Simulation summary

crystal  space group  theory  result
YScInN3 (yttrium scandium indium nitride)  P3m1  SevenNet-0+D3(BJ) (machine-learned potential)  unit-cell volume (6 atoms) 76.09 Å³
MgSc2Co intermetallic  P4/mmm  HSE06  unit cell volume 80.81 Å³; number of atoms in the cell 4
CuPSe2  Pnma  r²SCAN  cell volume V (Z = 4) 365.8 Å³; volume per atom 22.86 Å³
Cs2CdPb intermetallic  Cmcm  PET-OMat-S (machine-learned potential)  unit cell volume (16 atoms) 807.9 Å³
MnRe3Ga4Si4 (manganese rhenium gallium silicide)  I4mm  PET-MAD-S 1.6 (machine-learned potential)  cell volume 319.8 Å³; number of formula units Z 2
KAlSb4 (potassium aluminum antimonide)  Pnma  r²SCAN+rVV10  unit cell volume 787.7 Å³; number of formula units Z 4; volume per atom 32.82 Å³
NiIr2O5 (nickel iridium oxide)  Pnma  r²SCAN+U  unit cell volume 337.9 Å³; number of atoms in the cell 32
Ni12Si5 (nickel silicide)  I4/m  r²SCAN  cell volume 373.3 Å³; number of formula units Z 2
Mg2BiSbN4  I-4m2  GGA-PBE  cell volume 210.0 Å³; number of atoms in the cell 16
BaCuGe3 (barium copper germanide)  I4mm  r²SCAN  unit cell volume 212.0 Å³; number of formula units Z 2
Cd2Nb2O7 (cadmium niobium oxide)  Ima2  r²SCAN  cell volume V (44 atoms) 563.2 Å³; volume per atom 12.80 Å³
Hf4ZrSTe9  Cm  r²SCAN+rVV10  cell volume V 907.6 Å³; number of formula units Z 2; volume per atom 30.25 Å³
CuSn2Sb3 (copper tin antimonide)  Cc  r²SCAN  cell volume V (24 atoms) 761.5 Å³; volume per atom 31.73 Å³
OsGaAl intermetallic  P3112  HSEsol  cell volume 122.6 Å³; number of atoms in the cell 9
Hf2S2SeTe  Pm  rev-vdW-DF2  unit-cell volume 149.3 Å³; number of formula units Z 1
MgZnAl intermetallic  I4mm  rev-vdW-DF2  volume of the unit cell (6 atoms) 104.6 Å³